Calculated properties

## AlB2-type VB2
LDA results
volume of the conventional unit cell (3 atoms): 22.66 Å³

## RaCaCrF7 (space group P21/c)
r2SCAN+U results
volume of the conventional unit cell: 588.0 Å³
number of atoms in the cell: 40

## K3BiCl6 (space group Fm-3m)
MACE-MPA-0 (machine-learned potential) results
volume of the conventional unit cell (Z = 4): 1464 Å³

## ZnScAlO4 (space group P2/m)
r2SCAN results
volume of the conventional unit cell (14 atoms): 151.3 Å³
volume per atom: 10.81 Å³

## Ca2ZrO3 (space group Pm)
r2SCAN results
volume of the conventional unit cell (Z = 13): 1107 Å³
volume per atom: 14.19 Å³

## VCrPt6 (space group P4/mmm)
PBEsol results
volume of the conventional unit cell (Z = 1): 115.4 Å³
volume per atom: 14.43 Å³

## InAlN2 (space group Cm)
PBE results
volume of the conventional unit cell (24 atoms): 315.9 Å³

## Ca2Ir2Ge (space group Immm)
r2SCAN results
volume of the conventional unit cell (10 atoms): 203.9 Å³
volume per atom: 20.39 Å³

## Al2SeS (space group R3m)
LDA results
volume of the conventional unit cell (hexagonal axes): 269.1 Å³
number of atoms in the cell: 12
volume per atom: 22.43 Å³

## HfSiGe2 (space group R3m)
PBE results
volume of the conventional unit cell (hexagonal axes, Z = 3): 303.1 Å³

## CaLaNiFeO6 (space group Pc)
r2SCAN+U results
volume of the conventional unit cell: 222.4 Å³
number of atoms in the cell: 20

## IrNi3Ge2Si2 (space group Pm)
PET-OMat-S (machine-learned potential) results
volume of the conventional unit cell: 108.6 Å³
number of formula units Z: 1

## ZrMnRhGe (space group F-43m)
revPBE0 results
volume of the conventional unit cell (16 atoms): 235.6 Å³
volume per atom: 14.73 Å³

## Ti5Ge3 (space group P63/mcm)
r2SCAN results
volume of the conventional unit cell: 256.5 Å³
number of atoms in the cell: 16

## Hf2Mn3Ge (space group P63/mmc)
SevenNet-0 (machine-learned potential) results
volume of the conventional unit cell (12 atoms): 178.0 Å³

## CuGaSi2O6 (space group R32)
PBEsol results
volume of the conventional unit cell (hexagonal axes): 252.4 Å³
number of formula units Z: 3